First-principles data

- C8H12S4 [P-1], at 1 GPa: DD-RSH-CAM calculated smallest direct gap 4.103 eV